DFT results

compound & symmetry & case & functional & phonon frequency below which 50% of the heat is carried for a grain size of 100 nm [cm-1] & phonon frequency below which 90% of the heat is carried for a grain size of 100 nm [cm-1] \\
\hline
orthorhombic RhInZnO$_4$ & Imma, No. 74 & temperature: 300 K & r²SCAN & 87 & 218 \\
orthorhombic Sr$_2$Sb$_2$O$_5$ & Pnma, No. 62 & temperature: 300 K & r²SCAN & 48 & 170 \\
triclinic W$_2$FeYO$_8$ & P-1, No. 2 & temperature: 600 K & r2SCAN+U & 61 & 407 \\
orthorhombic ZrMnSr$_2$S$_5$ & Cmc2$_1$, No. 36 & temperature: 300 K & r²SCAN & 60 & 157 \\